sodium thallium strontium bromide NaTlSr₂Br₆ (R3) by HSE06 → theoretical minimum direct band gap 4.88 eV, theoretical SOC-corrected band gap 4.63 eV, theoretical lowest direct energy gap with spin–orbit effects 4.63 eV
Cu2GaAlS4 (I-4), (102) surface, ending in Cu2GaAlS4 over Cu2GaAlS4 by r2SCAN → surface energy averaged over both terminations 0.66 J/m², energy of occupied surface states above the valence band maximum 0.29 eV, onset of empty surface states below the bulk CB edge 0.25 eV, average of the principal surface stresses (mean of both faces, tension positive) 0.3 N/m
hafnium tantalum selenide HfTaSe₄ (C2/m) by r2SCAN+rVV10 → CIELAB lightness 68, colour parameter a* 1, CIE b* 12, CIELAB chroma C* 12
hexagonal BN, beryllium–vacancy defect pair (BeB–VB) by HSE06 (remark: Be_B–v_B(-4) may not be converged; Be_B–v_B can rearrange into a lower defect) → net magnetic moment of the defect with charge -4 0 μ_B
niobium vanadium cobalt silicide NbVCo₂Si₂ (Pm) by r2SCAN → Nb 4d orbital occupancy per atom 4.3, centre of gravity of the occupied Nb 4d states with respect to the top of the valence band -2.39 eV, V 3d orbital occupancy per atom 3.9, centre of gravity of the occupied V 3d states with respect to the top of the valence band -1.61 eV, Co 3d orbital occupancy per atom 7.9, centre of gravity of the occupied Co 3d states with respect to the top of the valence band -1.91 eV
Tl₃Ca₃SeS₂Cl₃ (Cm) by rVV10 → formation energy -1.71 eV per atom
AgPdI₃O₉ (P1̄) by PBE (remark: it relaxed far from the starting structure) → formation energy -0.28 eV per atom
Cd₃Mg₃Se₅Te (P3m1) by PBEsol → lowest zone-center optical phonon frequency (negative if imaginary) 21.50 cm⁻¹
TiN(110)/monolayer MoSSe (Se side down) by r2SCAN+rVV10 with HSE06 band edges (remark: this method failed a lab check: a barrier's change between two contacts, against spectra) → n-type barrier height 0.494 eV, p-type barrier height 1.453 eV
CuYCaTeSe₂ (Cmcm) by r2SCAN+rVV10 → hole effective mass along a 0.22 m_0, mh* along c 1.1 m_0
Mn3PtSi4 (R3), double counting: fixed, bands: r2scan, kelvin: 600 by r2SCAN+DMFT at 600 K with a fixed double counting → DMFT magnetic-ion character of the band-edge states (lesser of the two edge values, 0 if there is no gap or a broad band defines it) 0.00 %
Sr₃BO₃P (P6₃/mmc), temperature: 300, mass of: Sr, mass: 40.1 by Boltzmann equation in r2SCAN, with Sr's mass set to 40.1 → relative coherence contribution to the lattice thermal conductivity at room temperature (BTE, r2SCAN, one element's mass changed) 5.91 %, four-phonon scattering fraction for heat-carrying modes at room temperature from the Boltzmann transport equation with r2SCAN and an altered atomic mass for one element 12.6 %, phonon MFP at 50% κL accumulation at room temperature from the r2SCAN BTE with the atomic mass of one element modified 13.5 nm, lattice thermal conductivity along the a axis at room temperature from the Boltzmann transport equation in r2SCAN with the atomic mass of one element changed 4.47 W/m-K, phonon thermal conductivity along the b axis at room temperature from r²SCAN Boltzmann transport calculations with the mass of one atomic species modified 4.47 W/m-K, κL along c at room temperature (r2SCAN BTE, mass of one atomic species changed) 3.77 W/m-K
CaPd₆Sn₆ intermetallic (Immm) by r2SCAN → Pd 4d orbital occupancy per atom 9.4, barycentre of the filled part of the Pd 4d band referenced to the Fermi energy -3.31 eV, Sn 5s orbital occupancy per atom 1.5, barycentre of the filled part of the Sn 5s band referenced to the Fermi energy -7.58 eV, Sn 5p orbital occupancy per atom 2.7, barycentre of the filled part of the Sn 5p band referenced to the Fermi energy -3.37 eV
ZrZn (Pm-3m), (310) surface by r2SCAN → E_surf 2.02 J/m²
potassium gold phosphide KAuP₂ (Cm) by MACE-MPA-0 (machine-learned potential) → lowest zone-center optical phonon frequency (negative if imaginary) 66.41 cm⁻¹
RbInPO₅H (P4₃2₁2) by r2SCAN → dE_g/dP 84.8 meV/GPa, theoretical volume deformation potential of the band gap aV -5.57 eV, theoretical slope of the minimum direct gap vs. ln(V/V0) -5.63 eV, bulk modulus under hydrostatic loading 65.7 GPa
yttrium indium sulfide YInS₃ (Cmc2₁), keeping the ScInS₃ lattice by PET-OMat-S+D3(BJ) (machine-learned potential) → lowest zone-center optical phonon frequency (negative if imaginary) 27.34 cm⁻¹
D022 MoNi3 (I4/mmm) by PBEsol → lowest zone-center optical phonon frequency (negative if imaginary) 197.5 cm⁻¹, phonon-limited basal-plane resistivity at room temperature 13.98 μΩ-cm, phonon-limited electrical resistivity ρc at room temperature 56.76 μΩ-cm, e-ph coupling constant 0.367, mean free path of electrons at room temperature 5.244 nm
Zr3Ni4Bi2Sb2 (I-42m) by r2SCAN → modulus of rigidity 63.1 GPa, Young's modulus 159 GPa, ν 0.26, mass density 8.50 g cm⁻³, bulk modulus under hydrostatic loading 110 GPa, universal anisotropy index (5G_V/GR + KV/KR − 6) 0.06
thallium lead neptunium oxide TlPb₂NpO₈ (Cmmm) by r2SCAN → Pb 6p orbital occupancy per atom 0.9, barycentre of the filled part of the Pb 6p band referenced to the Fermi energy -4.70 eV, Np 6d orbital occupancy per atom 1.6, barycentre of the filled part of the Np 6d band referenced to the Fermi energy -4.54 eV, Np 5f orbital occupancy per atom 3.6, barycentre of the filled part of the Np 5f band referenced to the Fermi energy -2.45 eV
TaGa₂ intermetallic (P6₂22) by r2SCAN → net magnetic moment μ 0.00 μ_B/atom
Ca4AsTe2Cl (P2/m) by r2SCAN+rVV10 → formation energy relative to the convex hull 47 meV/atom, E_coh per atom 4.19 eV per atom, mass density 3.78 g cm⁻³, E_form (SOC) -1.904 eV per atom
Y3BiS2 (P-3m1) by r2SCAN → Vzz at the Bi nucleus 3.64 ×10²¹ V/m², asymmetry parameter of the electric field gradient at Bi 0.00, magnitude of the Bi quadrupole coupling constant 37.1 MHz, highest nuclear quadrupole resonance frequency of bismuth 6.19 MHz, Vzz at the S nucleus -1.27 ×10²¹ V/m², asymmetry parameter of the electric field gradient at S 0.00
Cs2Bi2V2WO12 (C2/c) by r2SCAN → formation energy -2.19 eV per atom
magnesium cadmium mercury sulfide MgCd₂Hg₂S₅ (R3m) by LDA → volume per atom 24.1 Å^3/atom
molybdenum tungsten carbide Mo₃WC₄ (Cm) by PBEsol → volume per atom 10.8 Å^3/atom
magnesium hafnium niobium nitride Mg₂HfNb₃N₆ (C2/m) by r2SCAN → CIELAB lightness 73, colour parameter a* 2, CIE b* 17, CIELAB chroma C* 17
CaB₆O₁₀ (P2₁/c) by r2SCAN → r.m.s. amplitude of vibration of calcium parallel to the a axis at 298 K 0.101 angstrom, root mean square displacement (RMSD) of Ca along the crystallographic b axis at 298 K 0.109 angstrom, Ca c-axis RMS displacement at 298 K 0.107 angstrom, r.m.s. amplitude of vibration of boron parallel to the a axis at 298 K 0.088 angstrom, root mean square displacement (RMSD) of B along the crystallographic b axis at 298 K 0.085 angstrom, B c-axis RMS displacement at 298 K 0.082 angstrom
Au₂InSn intermetallic (Pmmn), (011) slab, top layer Sn, then 2 Au by r2SCAN → WF 4.56 eV
AgZnGaS3 (Cm), Cr on Zn's site by r2SCAN with HSE06 band edges → no-phonon line energy for electron trapping by the defect in charge state +1 1.37 eV, relaxation energy E_rel (electron capture, initial charge +1) 0.27 eV, mean phonon energy Eph for capture of an electron by the +1 charge state 34 meV, Huang–Rhys factor (lower bound) for electron capture in the +1 charge state 8.0, classical NMP barrier (e⁻ capture, initial charge state +1) 1.11 eV, emission peak energy for radiative electron capture in charge state +1 1.10 eV
Sr2Ti7O16 (R-3) by r2SCAN → Vzz at the Sr nucleus -5.27 ×10²¹ V/m², asymmetry parameter of the electric field gradient at Sr 0.00, magnitude of the Sr quadrupole coupling constant 38.9 MHz, highest nuclear quadrupole resonance frequency of strontium 6.48 MHz
scandium titanium oxide ScTiO (P4/nmm) by vdW-DF3-opt2 → volume per atom 13.1 Å^3/atom